Q: What does r2SCAN give for TaWCo3Cu in R3m?
A: The unit cell volume (hexagonal axes) is 230.1 Å³ and the number of atoms in the cell is 18.

Q: What does PET-OMat-S (machine-learned potential) give for CdZnTe2 in I-42d?
A: The unit cell volume is 524.1 Å³ and the number of formula units Z is 4.

Task: estimate the PBEsol result for CaHgAs in P63/mmc.
Answer: unit cell volume (Z = 2) 141.0 Å³

Task: estimate the HISS result for Cd4SnSe5 in I4/mmm.
Answer: unit cell volume 471.4 Å³ and number of atoms in the cell 20

Task: estimate the r2SCAN result for FeSi4 in Fmmm.
Answer: unit cell volume (Z = 4) 280.7 Å³ and volume per atom 14.03 Å³

Task: estimate the r2SCAN result for Na2ZnB2O5 in C2/c.
Answer: unit cell volume (Z = 4) 485.2 Å³ and volume per atom 12.13 Å³

Task: estimate the r2SCAN result for RePd5Si in P4/mmm.
Answer: unit cell volume (7 atoms) 106.0 Å³

Q: What does r2SCAN give for CaBeGe in P4/nmm?
A: The unit cell volume (6 atoms) is 111.7 Å³.

Q: What does HSE06 give for RbNiBiF6 in P3?
A: The unit cell volume (9 atoms) is 167.2 Å³.

Task: estimate the r2SCAN result for Hf5Nb3 in Pmma.
Answer: unit cell volume 332.0 Å³ and number of formula units Z 2

Q: What does r2SCAN give for Fe3Si in Pm-3m?
A: The unit cell volume is 46.52 Å³, the number of atoms in the cell is 4 and the volume per atom is 11.63 Å³.

Q: What does PBE give for KMgAs in P4/nmm?
A: The unit cell volume is 164.8 Å³, the number of atoms in the cell is 6 and the volume per atom is 27.47 Å³.